| Formula | Symmetry | Theory | Result |
|---|---|---|---|
| Zn2SrBa3As2Sb2 | Pm, monoclinic | HSE12s | cell volume 346.1 Å³; number of atoms in the cell 10 |
| Co2BaB2 | I4/mmm, tetragonal | r²SCAN | cell volume 149.2 Å³; number of atoms in the cell 10; volume per atom 14.92 Å³ |
| NiNb4Ge | I422, tetragonal | r²SCAN | cell volume (12 atoms) 195.6 Å³; volume per atom 16.30 Å³ |
| Rh2V | Fmmm, orthorhombic | PET-MAD-S 1.6 (machine-learned potential) | cell volume 163.3 Å³; number of atoms in the cell 12 |
| Pt3NiO8 | P-3m1, trigonal | rev-vdW-DF2 | cell volume 135.8 Å³; number of atoms in the cell 12 |
| ordered AlSb0.75P0.25 | P-43m, cubic | PBE | cell volume 220.9 Å³; number of atoms in the cell 8 |
| ω-niobium | - | rMS-RPBEl | cell volume (3 atoms) 54.63 Å³; volume per atom 18.21 Å³ |
| γ-nickel | - | WC | cell volume 41.75 Å³; number of atoms in the cell 4; volume per atom 10.44 Å³ |
| TeSO | P-62m | r²SCAN+rVV10 | cell volume (9 atoms) 214.4 Å³; volume per atom 23.82 Å³ |
| Rb2HgCl4 | I4/mmm | r²SCAN+rVV10 | cell volume 445.6 Å³; number of atoms in the cell 14 |
| titanium orthosilicate (TiSiO4) | Pmn21, orthorhombic | MACE-MPA-0 (machine-learned potential) | cell volume 111.8 Å³; number of atoms in the cell 12 |
| α-silicon nitride | - | r²SCAN | cell volume 292.3 Å³; number of formula units Z 4 |
| BiSb3 | Fm-3m, cubic | PET-OMat-S (machine-learned potential) | cell volume (16 atoms) 456.2 Å³ |
| ZnMgO2 | P-6m2, hexagonal | rigid-ion Morse (force field) | cell volume 44.06 Å³; number of formula units Z 1 |
| AuAg2 | Cmcm, orthorhombic | r²SCAN+D4 | cell volume 414.0 Å³; number of formula units Z 8; volume per atom 17.25 Å³ |
| AgLaSb2 | P4/nmm, tetragonal | LDA | cell volume (Z = 2) 198.3 Å³ |
| Sn4C2TeSe | P-6m2 | HSE12 | cell volume (8 atoms) 158.8 Å³ |
| SnHfSiGeO8 | Imm2, orthorhombic | MACE-MPA-0 (machine-learned potential) | cell volume 256.1 Å³; number of atoms in the cell 24 |
| Ti2Cu3 | P4/nmm | PBEsol | cell volume 133.7 Å³; number of formula units Z 2 |
| NiPd2Mn3 | Imma, orthorhombic | r²SCAN | cell volume 340.7 Å³; number of formula units Z 4 |
| Sn2InTe3 | P-3m1, trigonal | r²SCAN+rVV10 | cell volume (6 atoms) 185.3 Å³ |
| GaIn4CuS8 | F-43m, cubic | PBE | cell volume (56 atoms) 1225 Å³ |
| Sc2PN | R-3m, rhombohedral | HSE06 | cell volume (hexagonal axes) 175.5 Å³; number of formula units Z 3 |
| AgSc2Ge2 | P4/mbm, tetragonal | r²SCAN | cell volume 187.1 Å³; number of formula units Z 2 |
| AlB5N6 | Cm, monoclinic | MACE-MPA-0 (machine-learned potential) | cell volume (24 atoms) 158.6 Å³; volume per atom 6.609 Å³ |
| Hg4SnSe2Te3 | R3m, rhombohedral | PET-MAD-S 1.6 (machine-learned potential) | cell volume (hexagonal axes, Z = 3) 815.9 Å³ |
| Zr6InN4 | Cmcm, orthorhombic | r²SCAN | cell volume 655.6 Å³; number of atoms in the cell 44; volume per atom 14.90 Å³ |
| ZrZnCu2Se4 | I-42m, tetragonal | r²SCAN | cell volume (Z = 2) 369.3 Å³ |
| zirconium tritelluride (ZrTe3) | P21/m, monoclinic | rev-vdW-DF2 | cell volume (Z = 2) 232.9 Å³; volume per atom 29.11 Å³ |
| LaAu4Ag2 | I4/mmm | HSE12s | cell volume (14 atoms) 287.0 Å³ |
| Sr8Rh5 | Pm-3m | r²SCAN | cell volume (Z = 1) 381.3 Å³ |
| euclase (BeAlSiO5H) | - | r²SCAN, at 300 K with vibrations | cell volume 315.7 Å³; number of atoms in the cell 36 |